First-principles data

Crystal & Symmetry & Method & Remark & Result \\
\hline
BNi$_{2}$Zn & C2/m, no. 12 & DFT (r2SCAN) & - & cell volume 157.9 Å³; number of formula units Z 4 \\
ordered Cd$_{0.25}$Zn$_{0.75}$S$_{0.75}$Te$_{0.25}$ & P3m1, no. 156 & PET-OMAD-S+D3(BJ) (machine-learned potential) & - & volume of the unit cell (8 atoms) 173.0 Å³ \\
AuNi$_{3}$ & Pm$\bar{3}$m, no. 221 & DFT-LDA & - & volume of the conventional unit cell (Z = 1) 47.17 Å³; volume per atom 11.79 Å³ \\
ordered Mg$_{0.25}$Hg$_{0.75}$O & Pmmm, no. 47 & MACE-MPA-0 (machine-learned potential) & doubtful: it relaxed to a cell whose proportions differ from the given one's by over 8% & unit-cell volume 116.9 Å³; number of atoms in the cell 8 \\
Ag$_{2}$HgSeSiTe$_{3}$ & Cm, no. 8 & HSEsol+SOC & - & volume of the conventional unit cell 462.2 Å³; number of formula units Z 2 \\
Ga$_{4}$GeSb$_{2}$Te & I$\bar{4}$2m, no. 121 & DFT (r2SCAN) & - & conventional cell volume (Z = 2) 443.3 Å³; volume per atom 27.71 Å³ \\
CMo$_{3}$N$_{4}$Ta$_{2}$ & P3m1, no. 156 & DFT (PBE) & - & unit cell volume (Z = 1) 105.8 Å³ \\
AuCuGe$_{2}$Sr & I$\bar{4}$m2, no. 119 & DFT (r2SCAN) & - & unit cell volume (Z = 2) 199.8 Å³; volume per atom 19.98 Å³ \\
BiO$_{12}$Tm$_{6}$ & R$\bar{3}$, no. 148 & DFT (r2SCAN) & - & cell volume V (hexagonal axes) 753.0 Å³; number of formula units Z 3; volume per atom 13.21 Å³ \\
Fr$_{3}$Lu$_{2}$S$_{6}$Y & C2/m, no. 12 & PET-MAD-S 1.6+D3(BJ) (machine-learned potential) & - & volume of the unit cell 688.9 Å³; number of atoms in the cell 24 \\
Ca2PuN2 & R-3m & r2SCAN+rVV10 & - & volume of the conventional unit cell (hexagonal axes, 15 atoms) 293.9 Å³ \\
MnHCO$_{3}$ & P2$_{1}$/c, no. 14 & r2SCAN+U+rVV10 & - & unit cell volume 730.8 Å³; number of atoms in the cell 72 \\